r2SCAN+rVV10 with HSE06 band edges gives a vacant As site in tetragonal As22Ba13Si6Sn8 [No. 121] (8i position, fractional coordinates 0.17, 0.17, 0.97) a transition level above valence band (+1/-1) of 0.84 eV and a transition level below conduction band (+1/-1) of 0.34 eV. r2SCAN with HSE06 band edges gives Rh replacing C in 4H-carborundum (2a site at (0, 0, 0.19)) a transition level above valence band (+1/0) of 2.53 eV, a transition level below conduction band (+1/0) of 0.61 eV, a transition level above valence band (0/-1) of 2.73 eV and a transition level below conduction band (0/-1) of 0.41 eV. r2SCAN with HSE06 band edges predicts that O replacing N in orthorhombic Mg3MoN4 [No. 31] (Wyckoff 4b, (x, y, z) = (0.23, 0.68, 0.6)) (remark: further charges may be stable) has a transition level above valence band (+1/0) of 3.32 eV and a transition level below conduction band (+1/0) of 0.94 eV. DD-RSH-CAM gives Mg replacing In in ε-diindium trisulfide a transition level above valence band (+3/+1) of 0.71 eV, a transition level below conduction band (+3/+1) of 0.86 eV, a transition level above valence band (+1/-1) of 0.93 eV and a transition level below conduction band (+1/-1) of 0.64 eV. r2SCAN+rVV10 with HSE06 band edges gives a vacant H site in monoclinic C16H12K2O6 [No. 14] (site multiplicity 4, Wyckoff letter e, coordinates 0.19 0.71 0.24) a transition level above valence band (+1/0) of 2.07 eV, a transition level below conduction band (+1/0) of 2.63 eV, a transition level above valence band (0/-1) of 3.33 eV and a transition level below conduction band (0/-1) of 1.37 eV. HSE06 gives S replacing O paired with Zn replacing Ga in beta-gallium sesquioxide (remark: S_O–Zn_Ga(+5) can rearrange into a lower defect; S_O–Zn_Ga(+5) has rearranged away from the named sites; S_O–Zn_Ga(+5) may not be converged; the host may rearrange around S_O–Zn_Ga(+5)) a transition level above valence band (+5/+3) of 1.44 eV and a transition level below conduction band (+5/+3) of 2.75 eV. r2SCAN+rVV10 with HSE06 band edges predicts that C replacing Sb in tetragonal AlGa2Sb3 [No. 119] (4f site at (0, 0.5, 0.58)) has a transition level above valence band (0/-1) of 0.02 eV and a transition level below conduction band (0/-1) of 1.16 eV. HSE06 gives a S-on-Zn antisite defect in tetragonal OSZn2 [No. 122] (remark: further charges may be stable) a transition level above valence band (+2/0) of 1.10 eV and a transition level below conduction band (+2/0) of 1.46 eV. r2SCAN with HSE06 band edges gives an interstitial H atom in monoclinic Cu2MgS3SeSi [No. 8] a transition level above valence band (+1/0) of 1.01 eV, a transition level below conduction band (+1/0) of 1.68 eV, a transition level above valence band (0/-1) of 1.37 eV and a transition level below conduction band (0/-1) of 1.31 eV. HSE06 predicts that the Sr self-interstitial in monoclinic Hf3O8Sr2 [No. 12] (remark: further charges may be stable) has a transition level above valence band (+2/+1) of 5.30 eV and a transition level below conduction band (+2/+1) of 0.65 eV. r2SCAN+rVV10 with HSE06 band edges gives a vacant Cl site in monoclinic silver tetrachloroaurate [No. 15] (8f site at (0.14, 0.32, 0.65)) a transition level above valence band (0/-1) of 1.53 eV and a transition level below conduction band (0/-1) of 0.24 eV. HSE06 predicts that Pr replacing Na in NASICON-type As3Hf2NaO12 (remark: 4f levels left out) has a transition level above valence band (+2/0) of 3.63 eV, a transition level below conduction band (+2/0) of 2.57 eV, a transition level above valence band (0/-2) of 4.26 eV and a transition level below conduction band (0/-2) of 1.94 eV. HSE06 predicts that Se on Cl's site in LiNb6Cl19 [Pmma] (site 4j at 0.15 0.5 0.93) has a transition level above valence band (0/-1) of 1.17 eV and a transition level below conduction band (0/-1) of 0.51 eV. r2SCAN with HSE06 band edges predicts that F replacing O in layered lithium niobite (remark: further charges may be stable) has a transition level above valence band (0/-1) of 1.50 eV. r2SCAN with HSE06 band edges predicts that a Zn-on-S antisite defect in trigonal zinc monosulfide [No. 156] (1b position, fractional coordinates 1/3, 2/3, 0.84) has a transition level above valence band (+2/+1) of 1.70 eV, a transition level below conduction band (+2/+1) of 1.68 eV, a transition level above valence band (+1/0) of 1.91 eV, a transition level below conduction band (+1/0) of 1.47 eV, a transition level above valence band (0/-1) of 2.83 eV and a transition level below conduction band (0/-1) of 0.56 eV. r2SCAN+rVV10 with HSE06 band edges gives an interstitial H atom in antifluorite dipotassium telluride a transition level above valence band (+1/-1) of 1.65 eV and a transition level below conduction band (+1/-1) of 1.34 eV.